Calculated properties

CsCl-type TiRh
functional: r2SCAN
unit-cell volume (Z = 1): 29.63 Å³

Se1 Sn2 Te1 (R3̄m, No. 166)
functional: HSE06
unit cell volume (hexagonal axes): 709.5 Å³
number of formula units Z: 6

Ca2 Sn1 Zn1 (P4/mmm, No. 123)
functional: OFR2
conventional cell volume: 102.4 Å³
number of formula units Z: 1

K1 O8 Te1 V2 (C2/m, No. 12)
functional: r2SCAN
cell volume (Z = 2): 385.4 Å³

TaNi2 (I4/mmm)
functional: r2SCAN
unit cell volume (6 atoms): 77.58 Å³
volume per atom: 12.93 Å³

Fe2SiO4 (I-42d)
functional: r2SCAN+U
unit cell volume (Z = 4): 329.0 Å³
volume per atom: 11.75 Å³

B2 RhAl (Pm3̄m, No. 221)
functional: r2SCAN
conventional cell volume (Z = 1): 26.41 Å³

Cs2 Mg3 P4 Sn1 (Cm, No. 8)
functional: r2SCAN
conventional cell volume: 561.2 Å³
number of atoms in the cell: 20
volume per atom: 28.06 Å³

Ge7 Sn3 (R3m, No. 160)
functional: LDA
volume of the unit cell (hexagonal axes, 30 atoms): 754.7 Å³
volume per atom: 25.16 Å³

Sc4 Si3 (P3̄1m, No. 162)
functional: r2SCAN
unit cell volume (35 atoms): 666.4 Å³
volume per atom: 19.04 Å³

Au1 P1 Sb2 (Cm, No. 8)
functional: r2SCAN
volume of the conventional unit cell: 185.1 Å³
number of formula units Z: 2
volume per atom: 23.14 Å³

Ag1 As1 Sc2 Se2 (I4̄m2, No. 119)
functional: r2SCAN+rVV10+SOC
unit-cell volume (Z = 2): 328.5 Å³

Ti3TaRe4 (Im-3m)
functional: r2SCAN
unit cell volume: 244.3 Å³
number of atoms in the cell: 16

Cu7 Zn1 (Fm3̄m, No. 225)
functional: r2SCAN
unit cell volume: 374.7 Å³
number of formula units Z: 4

S4 Sm3 Y1 (Pm3̄m, No. 221)
functional: r2SCAN
conventional cell volume (Z = 1): 178.8 Å³

CsIF6 (R-3)
functional: SevenNet-0 (machine-learned potential)
cell volume V (hexagonal axes): 490.8 Å³
number of formula units Z: 3
volume per atom: 20.45 Å³

δ-WN (P-6m2)
functional: PBE
conventional cell volume (Z = 1): 20.75 Å³

At2 Cl2 Cs2 Pb1 (I4/mmm, No. 139)
functional: SCAN
conventional cell volume: 626.0 Å³
number of formula units Z: 2

Mn1 O16 Te1 Ti6 (Fmmm, No. 69)
functional: r2SCAN+U
cell volume V: 1029 Å³
number of atoms in the cell: 96

tsumoite (BiTe)
functional: r2SCAN+D4
volume of the unit cell: 421.2 Å³
number of atoms in the cell: 12
volume per atom: 35.10 Å³

S2 Se2 Te1 Zr1 (P1̄, No. 2)
functional: LDA
conventional cell volume (Z = 2): 285.4 Å³

KBa31Ti7PN32 (P1)
functional: r2SCANh
cell volume V: 1506 Å³
number of formula units Z: 1
volume per atom: 20.92 Å³

CH₄N₂O (Pnma, No. 62)
functional: rVV10
cell volume: 259.6 Å³
number of atoms in the cell: 32
volume per atom: 8.111 Å³

C1 O1 Sc2 (R3̄m, No. 166)
functional: BEEF-vdW
conventional cell volume (hexagonal axes, 24 atoms): 330.3 Å³
volume per atom: 13.76 Å³